At the r²SCAN+rVV10 shifted to the HSE06 gap level, ZrIBr (P2_1/m) shows a refractive index n (λ → ∞) of 3.31, a high-frequency dielectric constant of 10.9, a refractive index at a wavelength of 589 nm of 3.04, a birefringence Δn at long wavelengths of 1.806, a Δn(589 nm) of 1.001 and an optical absorption edge at 1 μm⁻¹ (direct transitions only) of 0.74 eV. According to r²SCAN+rVV10 shifted to the HSE06 gap, Ba8As4OF2 (I4/mmm) has a refractive index n (λ → ∞) of 2.62, a high-frequency dielectric constant of 6.86, a refractive index at a wavelength of 589 nm of 2.96, a birefringence Δn at long wavelengths of 0.081, a Δn(589 nm) of 0.012 and an optical absorption edge at 1 μm⁻¹ (direct transitions only) of 1.46 eV.